Calculated properties

DFT-r2SCAN gives Ba1 Pd9 Sc2 (space group R-3m) an optical reflectivity R at 450 nm of 55 %, an optical reflectivity R at 550 nm of 56 %, an optical reflectivity R at 633 nm of 60 % and an optical reflectivity R at 650 nm of 60 %.
DFT-r2SCAN predicts that Al1 Cr4 S8 (space group F-43m) has an optical reflectivity R at 450 nm of 31 %, an optical reflectivity R at 550 nm of 32 %, an optical reflectivity R at 633 nm of 30 % and an optical reflectivity R at 650 nm of 30 %.
DFT-r2SCAN gives Ir1 Ni1 Ta1 V1 (space group Pmmm) an optical reflectivity R at 450 nm of 55 %, an optical reflectivity R at 550 nm of 60 %, an optical reflectivity R at 633 nm of 60 % and an optical reflectivity R at 650 nm of 60 %.
r2SCAN+rVV10 gives Ag1 Br9 Cs3 Tl2 (space group P-3m1) an optical reflectivity R at 450 nm of 8 %, an optical reflectivity R at 550 nm of 22 %, an optical reflectivity R at 633 nm of 23 % and an optical reflectivity R at 650 nm of 23 %.
DFT-r2SCAN predicts that Ti2AuN (space group Cmcm) has an optical reflectivity R at 450 nm of 51 %, an optical reflectivity R at 550 nm of 54 %, an optical reflectivity R at 633 nm of 53 % and an optical reflectivity R at 650 nm of 54 %.
DFT-r2SCAN gives Ni4 Sb2 Sr1 (space group R-3m) an optical reflectivity R at 450 nm of 39 %, an optical reflectivity R at 550 nm of 45 %, an optical reflectivity R at 633 nm of 53 % and an optical reflectivity R at 650 nm of 54 %.
DFT-r2SCAN predicts that B4 Fe3 (space group Immm) has an optical reflectivity R at 450 nm of 45 %, an optical reflectivity R at 550 nm of 46 %, an optical reflectivity R at 633 nm of 48 % and an optical reflectivity R at 650 nm of 48 %.
DFT-r2SCAN predicts that LaPdCuGe2 (space group P4/nmm) has an optical reflectivity R at 450 nm of 41 %, an optical reflectivity R at 550 nm of 45 %, an optical reflectivity R at 633 nm of 49 % and an optical reflectivity R at 650 nm of 49 %.